Simulation summary

According to r2SCAN+U, Au2CoInO6 (No. 15) has a conventional cell volume (Z = 4) of 457.6 Å³ and a volume per atom of 11.44 Å³.
According to hybrid DFT (HSE06), B3CV6 (No. 38) has a unit cell volume of 187.9 Å³ and a number of formula units Z of 2.
According to DFT (r2SCAN), NbOTi2Zr3 (No. 227) has a unit cell volume (Z = 16) of 1952 Å³ and a volume per atom of 17.43 Å³.
According to PET-OMAD-S (machine-learned potential), H6LiNaSi (No. 216) has a unit cell volume (36 atoms) of 346.5 Å³.
According to MACE-MPA-0 (machine-learned potential), Ag2Hf3 (No. 139) has a unit cell volume of 202.0 Å³ and a number of atoms in the cell of 10.
According to TM, TlScS2 (P63/mmc) has a volume of the conventional unit cell of 181.4 Å³ and a number of atoms in the cell of 8.
At the r2SCAN+rVV10 level, AgCrCs2S4 (No. 70) shows a volume of the unit cell (Z = 8) of 1880 Å³.
At the vdW-DF level, AsAu2O8P (No. 81) shows a cell volume V of 166.5 Å³ and a number of atoms in the cell of 12.
According to DFT (r2SCAN), VCo3Al2 (P4/mmm) has a volume of the conventional unit cell (Z = 1) of 69.73 Å³.
At the DFT (r2SCAN) level, K2Al2Sb2O7 (P-3m1) shows a conventional cell volume (Z = 1) of 222.7 Å³.
At the r2SCAN+U level, F7KMo2 (No. 5) shows a cell volume V (Z = 2) of 318.8 Å³.
At the PET-OMat-S (machine-learned potential) level, AsEu2P3Rh4 (No. 38) shows a unit-cell volume of 339.9 Å³ and a number of formula units Z of 2.